| crystal | symmetry | functional | result |
|---|---|---|---|
| Ag3Zn4 | Immm | DFT (r2SCAN) | unit cell volume (Z = 2) 214.3 Å³; volume per atom 15.31 Å³ |
| HfSnO4 | Cmmm | PET-OMAD-S (machine-learned potential) | conventional cell volume 147.6 Å³; number of formula units Z 2 |
| WMo7N8 | P3m1 | DFT (PBE) | unit cell volume (16 atoms) 162.5 Å³; volume per atom 10.16 Å³ |
| tungsten diselenide | P63mc | r2SCAN+D3(BJ) | cell volume (12 atoms) 248.4 Å³; volume per atom 20.70 Å³ |
| LiAl2 | Fm-3m | SOGGA | volume of the unit cell (Z = 4) 205.5 Å³ |
| Mg3Ag2Au | P-3m1 | DFT (r2SCAN) | unit cell volume (12 atoms) 213.4 Å³ |
| WSn2 | I4/mcm | PET-OMAD-S (machine-learned potential) | volume of the unit cell 245.8 Å³; number of atoms in the cell 12 |
| Eu2Zn2As3 | C2/m | r2SCAN+rVV10 | unit cell volume 626.4 Å³; number of atoms in the cell 28 |
| Y3CNF2 | R3m | hybrid DFT (HSE06) | unit cell volume (hexagonal axes, 21 atoms) 309.8 Å³ |
| Hg2SnGeAs4 | I-4 | r2SCAN+rVV10 | unit cell volume 424.6 Å³; number of atoms in the cell 16 |
| ZnSiCl6 | P-3 | DFT (PBE) | unit cell volume 609.4 Å³; number of formula units Z 3 |
| HfPd2In | P4/mmm | r2SCAN+SOC | volume of the conventional unit cell 72.29 Å³; number of formula units Z 1 |
| rock-salt LuSe | Fm-3m | DFT (r2SCAN) | cell volume 177.7 Å³; number of atoms in the cell 8 |
| In7AlN8 | Amm2 | DFT (r2SCAN) | unit-cell volume (32 atoms) 475.5 Å³ |
| CaRhGeSi2 | I4mm | DFT (r2SCAN) | unit-cell volume (10 atoms) 177.8 Å³ |
| MgY3Ga2 | P4/mmm | vdW-DF2 | conventional cell volume 152.8 Å³; number of formula units Z 1 |